Task: estimate the BEEF-vdW result for Pb2Sn2HgSe5 [Cm].
Answer: unit cell volume 605.3 Å³ and number of formula units Z 2

Task: estimate the DFT (PBEsol) result for CaLaCu [Cmcm].
Answer: unit cell volume (Z = 4) 350.7 Å³

Q: What does r2SCAN+U give for Mg3MnO4 [Pm-3m]?
A: The unit cell volume is 78.64 Å³, the number of formula units Z is 1 and the volume per atom is 9.830 Å³.

Task: estimate the optB86b-vdW result for Pb3Sn2SeTe4 [I4mm].
Answer: unit cell volume (20 atoms) 649.2 Å³

Q: What does r2SCAN+rVV10 give for HfGeTe [P4/nmm]?
A: The unit cell volume is 137.2 Å³, the number of formula units Z is 2 and the volume per atom is 22.87 Å³.

Q: What does hybrid DFT (HSE06) give for In4BP5 [R3m]?
A: The unit cell volume (hexagonal axes, Z = 3) is 687.3 Å³ and the volume per atom is 22.91 Å³.

Task: estimate the DFT (r2SCAN) result for Sc4GaSiN2 [P-6m2].
Answer: unit cell volume 123.0 Å³ and number of atoms in the cell 8

Q: What does DFT (PBEsol) give for TiSnTe [P4/nmm]?
A: The unit cell volume is 130.1 Å³ and the number of atoms in the cell is 6.

Q: What does DFT (r2SCAN) give for Sr3Be3W2O12 [Ia-3d]?
A: The unit cell volume is 1813 Å³ and the number of atoms in the cell is 160.

Task: estimate the DFT (PBEsol) result for Ga8P5Sb3 [Pm].
Answer: unit cell volume 367.2 Å³ and number of formula units Z 1

Q: What does PET-OMat-S (machine-learned potential) give for In2AlGaAs4 [Pm]?
A: The unit cell volume is 212.0 Å³, the number of formula units Z is 1 and the volume per atom is 26.50 Å³.

Task: estimate the r2SCAN+rVV10 result for Na2TlPSe4 [P-42_1c].
Answer: unit cell volume (Z = 2) 406.6 Å³

Task: estimate the DFT (r2SCAN) result for Al2B4As5P [Cm].
Answer: unit cell volume (Z = 2) 389.4 Å³

Q: What does DFT (PBEsol) give for Ta2NbW3 [R-3m]?
A: The unit cell volume (hexagonal axes) is 311.4 Å³ and the number of atoms in the cell is 18.

Q: What does DFT (r2SCAN) give for NbMoSi [Pnma]?
A: The unit cell volume is 185.8 Å³ and the number of atoms in the cell is 12.

Q: What does DFT-LDA give for AgVO3 [R-3]?
A: The unit cell volume (hexagonal axes, 30 atoms) is 335.8 Å³.

Q: What does DFT (r2SCAN) give for V2Si [I4/mcm]?
A: The unit cell volume (12 atoms) is 157.2 Å³.

Q: What does vdW-DF3-opt1 give for Au4Cu2Li3 [C2/m]?
A: The unit cell volume (Z = 2) is 261.5 Å³.

Task: estimate the DFT (PBEsol) result for RbTl2F7 [Cmmm].
Answer: unit cell volume (Z = 2) 337.0 Å³ and volume per atom 16.85 Å³

Q: What does hybrid DFT (HSE06) give for LiBO2 [Cmc2_1]?
A: The unit cell volume is 110.2 Å³, the number of formula units Z is 4 and the volume per atom is 6.890 Å³.

Task: estimate the DFT (r2SCAN) result for CdZn3S3Te [R3m].
Answer: unit cell volume (hexagonal axes) 549.8 Å³ and number of formula units Z 3

Task: estimate the DFT (r2SCAN) result for YGa2ScN4 [Pmm2].
Answer: unit cell volume 110.2 Å³, number of formula units Z 1 and volume per atom 13.77 Å³

Task: estimate the DFT (r2SCAN) result for Cu2GaBTe3Se [P1].
Answer: unit cell volume (8 atoms) 184.8 Å³

Q: What does r2SCAN+U+rVV10 give for NaYCoCl6 [P-31c]?
A: The unit cell volume (18 atoms) is 441.5 Å³.